r²SCAN+rVV10 gives Cs3BiCl6 (space group C2/c) an effective mass of electrons of 1.20 m_0.
DFT (r2SCAN) predicts that ZnAlSbS (space group R3m, no. 160) (remark: doubtful: the gap is so narrow that the bands may be inverted) has an effective mass of electrons of 0.16 m_0.
DFT (r2SCAN) gives VFeCoBe (space group F-43m) an effective mass of electrons of 1.10 m_0.
hybrid DFT (HSE06) predicts that ordered Ge0.1Si0.9 (space group R3m, no. 160) has an effective mass of electrons of 0.26 m_0.
revTPSS gives Mg6Se2STe3 (space group P31m) an effective mass of electrons of 0.22 m_0.
r²SCAN+rVV10 predicts that LiCdSeH (space group R-3m, no. 166) has an effective mass of electrons of 0.23 m_0.
DFT (r2SCAN) predicts that Cu2Bi2HfO4SeS (space group Cmcm, no. 63) has an effective mass of electrons of 0.25 m_0.
DFT (r2SCAN) gives NaSbSeTe (space group R3m, no. 160) an effective mass of electrons of 0.17 m_0.
DFT (r2SCAN) gives K2PO4 (space group P21/c, no. 14) an effective mass of electrons of 26.00 m_0.
r²SCAN+rVV10 gives CsBaTaS4 (space group P21/m, no. 11) an effective mass of electrons of 1.70 m_0.
DFT (r2SCAN) predicts that Ac2SH4 (space group R-3m, no. 166) (remark: doubtful) has an effective mass of electrons of 0.70 m_0.
r²SCAN+rVV10 predicts that RbAg2SbS4 (space group I-42m, no. 121) has an effective mass of electrons of 0.27 m_0.
r²SCAN+rVV10 predicts that WMo3Te6Se2 (space group P-6m2, no. 187) has an effective mass of electrons of 0.46 m_0.
DFT (r2SCAN) gives silver phosphate (Ag3PO4) (space group I-42m, no. 121) an effective mass of electrons of 0.41 m_0.
In the lab, TlBr (Pm-3m) shows an electron mass of 0.52 m_e (polaron mass, low temperature, cyclotron resonance). r²SCAN+rVV10 predicts that CsCl-type thallium bromide has an effective mass of electrons of 0.22 m_0.
r²SCAN+D3(BJ) gives La2In2O4I3Br (space group I4mm, no. 107) an effective mass of electrons of 0.40 m_0.